Calculated properties

## amorphous Zr2Al2O7, Ti on Zr's site, mean over sites
HSE06 results
remark: this method failed its lab check; a learned potential made the glass; only 3 of 6 sites gave a value
defect U_eff, charge state -1: 1.63 eV

## amorphous Al2O3, Os on Al's site, mean over sites
HSE06 results
remark: this method failed its lab check; a learned potential made the glass
defect U_eff, charge state +2: 1.32 eV
defect U_eff, charge state +1: 1.23 eV
defect U_eff, charge state 0: 0.93 eV